Crystal	Theory	Remark	Result
single-layer SnSe supported on 1T-TaSe2	r²SCAN+rVV10	-	unrelaxed work of separation 0.385 J/m²; spacing 3.128 Å; work function of the contact 4.840 eV
monolayer PbI2 on NbN(100)	r²SCAN+rVV10	the sheet didn't stay whole	unrelaxed work of separation 0.791 J/m²; spacing 3.098 Å; work function of the contact 3.246 eV; change of vacuum level on adding the sheet 0.944 eV
single-layer SnS supported on NiSi2 (111)	r²SCAN+rVV10	-	unrelaxed work of separation 0.922 J/m²; spacing 2.528 Å; work function of the contact 4.758 eV; change of vacuum level on adding the sheet -0.697 eV
monolayer SnSe on AuIn2(111)	r²SCAN+rVV10	-	unrelaxed work of separation 0.672 J/m²; spacing 2.64 Å; work function of the contact 4.21 eV; change of vacuum level on adding the sheet -0.134 eV
monolayer MoSe2 on Ir(100)	r²SCAN+rVV10	-	unrelaxed work of separation 1.36 J/m²; spacing 2.41 Å; work function of the contact 5.75 eV; change of vacuum level on adding the sheet -1.06 eV
monolayer Bi2Se3 on Zn(0001)	r²SCAN+rVV10	-	unrelaxed work of separation 0.433 J/m²; spacing 2.973 Å; work function of the contact 4.465 eV; change of vacuum level on adding the sheet 0.241 eV
single-layer BiOI supported on PtTe2	r²SCAN+rVV10	-	unrelaxed work of separation 0.231 J/m²; spacing 3.664 Å; work function of the contact 4.396 eV; change of vacuum level on adding the sheet 0.126 eV
single-layer PbI2 supported on AuIn2 (111)	r²SCAN+rVV10	-	unrelaxed work of separation 0.294 J/m²; spacing 2.90 Å; work function of the contact 4.23 eV; change of vacuum level on adding the sheet -0.117 eV